DFT results

Ga6Ti10C (P-31m)
functional: r2SCAN
nearest-neighbour Ti–C distance: 2.16 Å
nearest-neighbour Ti–Ga distance: 2.63 Å
nearest-neighbour Ti–Ti distance: 2.66 Å

Al17La2 (R-3m)
functional: r2SCAN
nearest-neighbour Al–Al distance: 2.66 Å
nearest-neighbour La–Al distance: 3.30 Å

In3ScLa2 (P4/mmm)
functional: r2SCAN
nearest-neighbour Sc–In distance: 3.10 Å
nearest-neighbour La–In distance: 3.41 Å

La2N2Se (C2/c)
functional: r2SCAN
nearest-neighbour N–N distance: 1.38 Å
nearest-neighbour La–N distance: 2.29 Å
nearest-neighbour La–Se distance: 3.09 Å

Ca2Ga3Si (Pmm2)
functional: r2SCAN
nearest-neighbour Ga–Si distance: 2.39 Å
nearest-neighbour Ga–Ga distance: 2.40 Å
nearest-neighbour Ca–Ga distance: 3.26 Å
nearest-neighbour Ca–Si distance: 3.26 Å

Y5NpN6 (C2/m)
functional: r2SCAN
nearest-neighbour Np–N distance: 2.40 Å
nearest-neighbour Y–N distance: 2.44 Å

Mn4Ca3SrO12 (Pm)
functional: r2SCAN+U
nearest-neighbour Mn–O distance: 1.88 Å
nearest-neighbour Ca–O distance: 2.33 Å
nearest-neighbour Sr–O distance: 2.44 Å

Ag2Br6Cl (C2/c)
functional: r2SCAN+rVV10
nearest-neighbour Br–Br distance: 2.36 Å
nearest-neighbour Ag–Cl distance: 2.59 Å
nearest-neighbour Ag–Br distance: 2.64 Å

C8H12Br2Se (C2/c)
functional: r2SCAN+rVV10
nearest-neighbour C–H distance: 1.09 Å
nearest-neighbour C–Se distance: 1.98 Å
nearest-neighbour C–Br distance: 2.03 Å

α-EuB2O4
functional: r2SCAN
nearest-neighbour B–O distance: 1.33 Å
nearest-neighbour Eu–O distance: 2.51 Å

Fe2NbHf (P4/mmm)
functional: r2SCAN
nearest-neighbour Nb–Fe distance: 2.65 Å
nearest-neighbour Hf–Fe distance: 2.74 Å

Au4Ag5Pd2 (P2/m)
functional: r2SCAN
nearest-neighbour Pd–Pd distance: 2.67 Å
nearest-neighbour Pd–Ag distance: 2.74 Å
nearest-neighbour Pd–Au distance: 2.78 Å
nearest-neighbour Ag–Ag distance: 2.82 Å
nearest-neighbour Au–Au distance: 2.82 Å

La4In3Ga (Pmm2)
functional: r2SCAN
nearest-neighbour In–Ga distance: 2.83 Å
nearest-neighbour In–In distance: 2.93 Å
nearest-neighbour La–Ga distance: 3.29 Å
nearest-neighbour La–In distance: 3.36 Å

HoPm3Cs4S8 (R-3m)
functional: r2SCAN+rVV10
nearest-neighbour Ho–S distance: 2.77 Å
nearest-neighbour Pm–S distance: 2.83 Å
nearest-neighbour Cs–S distance: 3.46 Å

Zn9Ni2Sr3 (Immm)
functional: r2SCAN
nearest-neighbour Ni–Zn distance: 2.48 Å
nearest-neighbour Zn–Zn distance: 2.53 Å
nearest-neighbour Sr–Ni distance: 3.20 Å
nearest-neighbour Sr–Zn distance: 3.21 Å

Zr2Co3Pt3 (Pmmm)
functional: r2SCAN
nearest-neighbour Zr–Co distance: 2.69 Å
nearest-neighbour Co–Pt distance: 2.71 Å

Pt4SiB (C2/m)
functional: r2SCAN
nearest-neighbour Pt–B distance: 2.23 Å
nearest-neighbour Pt–Si distance: 2.42 Å

FeZr6Te2 (P-62m)
functional: r2SCAN
nearest-neighbour Zr–Fe distance: 2.62 Å
nearest-neighbour Zr–Te distance: 2.99 Å

Ti3Fe4P4 (Immm)
functional: r2SCAN
nearest-neighbour Fe–P distance: 2.16 Å
nearest-neighbour Ti–P distance: 2.58 Å

Mg(SCN)2·4H2O (P21/c)
functional: r2SCAN+rVV10
nearest-neighbour H–O distance: 0.97 Å
nearest-neighbour N–C distance: 1.17 Å
nearest-neighbour C–S distance: 1.63 Å
nearest-neighbour Mg–O distance: 2.05 Å

ThCr2NaO8 (I-4m2)
functional: r2SCAN+U
nearest-neighbour Cr–O distance: 1.64 Å
nearest-neighbour Th–O distance: 2.32 Å
nearest-neighbour Na–O distance: 2.39 Å

Hf2Rh5Au (Pbam)
functional: r2SCAN
nearest-neighbour Hf–Rh distance: 2.71 Å
nearest-neighbour Rh–Rh distance: 2.75 Å
nearest-neighbour Rh–Au distance: 2.78 Å

CrCsF4 (P-62m)
functional: r2SCAN+U
nearest-neighbour Cr–F distance: 1.86 Å
nearest-neighbour Cs–F distance: 3.13 Å

Ge3Se2S (C2/m)
functional: r2SCAN
nearest-neighbour Ge–S distance: 2.67 Å
nearest-neighbour Ge–Se distance: 2.73 Å